First-principles data

orthorhombic CaZrO₃(100) covered by cubic TiIr₃(110) was studied in r2SCAN+rVV10, where its closest atomic contact across the interface equals 1.84 Å and its interface dipole potential step ΔV equals 0.374 eV.
monoclinic MgSbSe₂I [C2/m, monoclinic] was studied in DFT-PBEsol, where its electron effective mass m* equals 0.26 m_e.
a chalcopyrite AgGaTe₂(103)/chalcopyrite CuAlTe₂(103) heterostructure, coincidence cell 2 was studied in r2SCAN+rVV10 (remark: not checked against measurements), where its valence band offset Ev(film) − Ev(substrate) equals -0.06 eV and its conduction band offset Ec(film) − Ec(substrate) equals -1.01 eV.
H substituting for O in o-hafnia [Pca2₁, orthorhombic] (4a site at (0.23, 0.96, 0.75)) was studied in r2SCAN with HSE06 band edges (remark: further charges may be stable), where its (+/-) level relative to the valence band maximum equals 4.88 eV and its (+/-) level's depth below the conduction band minimum equals 1.20 eV.
Within r2SCAN+rVV10, cubic C(110) covered by orthorhombic CaH₂(001) is found to have a closest atomic contact across the interface of 1.10 Å.
The (10-10) surface of Ca2PdAuAs2 [P-6m2] (ending in PdAs over AuAs) was studied in DFT-r2SCAN, where its E_vac − EF equals 4.92 eV.
Within DFT-r2SCAN, hexagonal Y₂NS [P6₃/mmc, hexagonal] is found to have a reflectance trough wavelength of 400 nm and a R at the reflectance dip of 14 %.
cubic Fe₂MnPd [Fm3̄m, cubic] (under an applied pressure of 10 GPa) was studied in vdW-DF-cx, where its electronic DOS in a window of about ±0.2 eV centered on the Fermi energy equals 1.757 states/eV per atom, its avg. Fermi velocity vF equals 1.664 10⁵ m/s, its spin polarisation of the electronic states near the Fermi level equals -12.74 % and its largest local magnetic moment (spin contribution) equals 2.481 μB.
monoclinic CaNi₂Si₃ [C2/m, monoclinic] was studied in DFT-r2SCAN, where its real part of the dielectric constant at a wavelength of 633 nm equals 1.0 and its imaginary part of the dielectric function at 633 nm equals 17.
Within DFT-HSE06, PdSi3P4 [I-42m] is found to have a calculated minimum vertical gap between the valence and conduction bands of 1.24 eV and a calculated Eg (with SOC) of 0.91 eV.
monoclinic NiTi₂O₅ [C2/c, monoclinic] was studied in r2SCAN+U, where its averaged Ni self-IFC equals 189 N/m, its averaged Ti self-IFC equals 356 N/m and its averaged O self-IFC equals 215 N/m.
Within r2SCAN, harmonic, tetragonal TiNi₄P₂ [P4₂/mnm, tetragonal] is found to have a highest phonon frequency calculated with r2SCAN of 438 cm-1, a lowest r2SCAN vibrational frequency among modes that double the unit cell (negative for an imaginary mode) of 78 cm-1, a first phonon band gap edge ratio from r2SCAN (upper/lower, 1 when there is no gap) of 1.14 and a volumetric heat capacity at 298 K in the harmonic approximation (r2SCAN) of 3.174 MJ/(m³·K).
H at an interstitial site in monoclinic Cs₂Rb₃Br₅ [C2/m, monoclinic] was studied in r2SCAN+rVV10 with HSE06 band edges, where its (+/-) level relative to the valence band maximum equals 3.20 eV and its (+/-) level's depth below the conduction band minimum equals 2.00 eV.
monoclinic CaY₂Te₄ [P2/m, monoclinic] (600 K) was studied in r2SCAN+rVV10, where its cubic force at classical thermal amplitudes (% of harmonic) equals 27, its four-phonon share of heat-carrying phonon scattering in per cent equals 13 and its coherence contribution to lattice thermal conductivity in percent equals 8.
SrGaSbO [P63mc] was studied in HSE06 + spin-orbit coupling, where its intrinsic Seebeck coefficient at 900 K with DOS scattering equals 580 uV/K.
Within r2SCAN+U, cubic Cs₂TlCrF₆ [Fm3̄m, cubic] is found to have an energy above the hull (EAH) of 0.0 meV/atom, a crystallographic density Dx of 5.48 g/cm3 and an E_form (SOC) of -2.885 eV atom⁻¹.
Within r2SCAN + spin-orbit coupling, holes in the valence band of monoclinic BiInO₄ [P2/c, monoclinic] (remark: The undoped crystal's own electrons and holes change the coefficient by 10 μV/K or more up to 10¹⁹ per cm³ at 300 K, up to 10²⁰ at 600 K and up to 10²¹ at 900 K, and the second set's often at heavier doping and lower temperature too. Those values, of which some even have their sign reversed, hang on the gap, and on giving electrons and holes the same relaxation time. r2SCAN usually makes a gap too narrow. HSE06 gives these bands a gap of 1.16 eV) is found to have a S (300 K, doping 1e+18 cm⁻³) of 105 uV/K, a S (300 K, doping 1e+19 cm⁻³) of 574 uV/K, a S (300 K, doping 1e+20 cm⁻³) of 393 uV/K and a S (300 K, doping 1e+21 cm⁻³) of 203 uV/K.
trigonal BaZn₃(BO₃)₂F₂ [P3̄, trigonal] was studied in DFT-r2SCAN, where its electric field gradient Vzz at Ba equals 5.04 ×10²¹ V/m², its ηQ(Ba) equals 0.00, its magnitude of the Ba quadrupole coupling constant equals 28.8 MHz, its highest nuclear quadrupole resonance frequency of barium equals 14.4 MHz, its electric field gradient Vzz at B equals 2.66 ×10²¹ V/m² and its ηQ(B) equals 0.00.
Within DFT-r2SCAN, monoclinic TiRu₂O₆ [C2/m, monoclinic] is found to have a magnetic moment of 0.00 Bohr magnetons per atom.
Within r2SCAN + spin-orbit coupling, holes in the valence band of rhombohedral C₁₈H₆Mg₃O₁₂ [R3̄, rhombohedral] (remark: The holes are so heavy that they may hop rather than move in bands, which the calculation assumes) is found to have a S (600 K, doping 1e+18 cm⁻³) of 844 uV/K, a S (600 K, doping 1e+19 cm⁻³) of 646 uV/K, a S (600 K, doping 1e+20 cm⁻³) of 448 uV/K and a S (600 K, doping 1e+21 cm⁻³) of 253 uV/K.
monolayer WSe₂/Rh(110) was studied in r2SCAN+rVV10 with HSE06 band edges (remark: this method failed a lab check: a barrier's change between two contacts, against spectra), where its electron injection barrier equals 0.913 eV and its hole injection barrier equals 0.836 eV.
orthorhombic VNiZn [Pmmn, orthorhombic] was studied in r2SCAN + spin-orbit coupling, where its V orbital moment for magnetization along the a axis equals -0.004 μB and its V orbital moment for magnetization along the b axis equals -0.002 μB.
monoclinic BaSrCoGe [Pm, monoclinic] (2/2 superlattice) was studied in DFT-r2SCAN, where its volume per atom equals 33.0 Å^3/atom.
Within DFT-r2SCAN, Mg2BiN [R-3m] is found to have a partial DOS of Bi 6s states at EF per eV and Bi atom of 0.028, a partial DOS of Bi 6p states at EF per eV and Bi atom of 0.33 and a partial DOS of N 2p states at EF per eV and N atom of 0.012.